formula  symmetry  method  ħω_p [eV]  v_F,rms [×10⁵ m/s]  interconnect figure of merit ρλ [×10⁻¹⁶ Ω m²]  ω_p,min [eV]  plasma frequency along the direction where it is highest [eV]  resistivity × MFP along the best axis [×10⁻¹⁶ Ω m²]
CaSe₃Ti  P6₃/mmc  r2SCAN+rVV10  1.79  3.05  52.2  1.57  2.15  36.7